Calculated properties

| Formula | Symmetry | Theory | Result |
|---|---|---|---|
| U2AsN2 | P-3m1 | PBE | unit cell volume (Z = 1) 85.35 Å³ |
| orthorhombic Ni3Zn3Ge2 | Pmm2 | r2SCAN | unit cell volume 101.5 Å³; number of formula units Z 1 |
| Li3Sn | P63/mmc | PBE | unit cell volume 163.0 Å³; number of atoms in the cell 8 |
| rhombohedral InGa6Sb7 | R3m | PBEsol | unit cell volume (hexagonal axes, 42 atoms) 1234 Å³ |
| Cd4MgS5 | I-4m2 | SevenNet-l3i5 (machine-learned potential) | unit cell volume (20 atoms) 510.7 Å³ |
| Ba4GeO3 | Cmcm | r2SCAN | unit cell volume 775.7 Å³; number of formula units Z 4 |
| orthorhombic LaPdGa2 | Cmcm | r2SCAN | unit cell volume 324.3 Å³; number of formula units Z 4 |
| ZrP2O6F2 | P-3m1 | rev-vdW-DF2 | unit cell volume 151.7 Å³; number of formula units Z 1 |
| TaSe2 | R-3m | rVV10 | unit cell volume (hexagonal axes) 208.6 Å³; number of atoms in the cell 9 |
| monoclinic Ba2CdAl2O6 | C2/m | PBEsol+D3(BJ) | unit cell volume 330.5 Å³; number of atoms in the cell 22 |
| hexagonal InBN2 | P-62m | r2SCAN+rVV10 | unit cell volume (Z = 3) 146.4 Å³ |
| hexagonal TaNbN2 | P-6 | PET-OMAD-S (machine-learned potential) | unit cell volume 135.5 Å³; number of formula units Z 3; volume per atom 11.29 Å³ |
| cotunnite-type SrH2 | Pnma | r2SCAN | unit cell volume 178.1 Å³; number of atoms in the cell 12 |
| trigonal SrSiTeO6 | P312 | HSE06+D3 | unit cell volume 112.1 Å³; number of formula units Z 1 |
| MgZn2S2Se | P3m1 | PBEsol | unit cell volume (6 atoms) 128.3 Å³ |
| ZnGeAs2 | Pbam | r2SCAN+rVV10 | unit cell volume 365.3 Å³; number of atoms in the cell 16 |